Calculated properties

| Formula | Symmetry | Method | Result |
|---|---|---|---|
| LuCuS2 | P3m1 | r2SCAN | cell volume V (4 atoms) 77.65 Å³ |
| Cs2Rb4Au6SbAs3 | Pm, no. 6 | PET-MAD-S 1.6 (machine-learned potential) | cell volume V (16 atoms) 514.0 Å³ |
| Hf2TiNi4As4 | Pm, no. 6 | r2SCAN | cell volume V 169.4 Å³; number of formula units Z 1 |
| WMo3N4 | P-3m1, no. 164 | PBEsol | cell volume V 78.98 Å³; number of formula units Z 1 |
| FeNi2Zn | Pmma, no. 51 | r2SCAN | cell volume V 92.24 Å³; number of formula units Z 2 |
| AlNbO4 | P-4m2 | r2SCAN | cell volume V (6 atoms) 58.91 Å³ |
| TaCoIr2 | P4/mmm | r2SCAN | cell volume V 56.36 Å³; number of formula units Z 1; volume per atom 14.09 Å³ |
| ZnRh3 | I4/mmm, no. 139 | r2SCAN | cell volume V (Z = 2) 108.7 Å³; volume per atom 13.59 Å³ |
| SrMgNi4 | F-43m, no. 216 | r2SCAN | cell volume V (24 atoms) 356.4 Å³; volume per atom 14.85 Å³ |
| Cu3VSe3S | R3m, no. 160 | PBEsol | cell volume V (hexagonal axes, Z = 3) 485.1 Å³; volume per atom 20.21 Å³ |
| Li3BiSe4 | Cmmm, no. 65 | HSE06 | cell volume V 332.9 Å³; number of atoms in the cell 16 |
| Ta2Re3O15 | R-3m, no. 166 | PBE | cell volume V (hexagonal axes) 845.4 Å³; number of formula units Z 3 |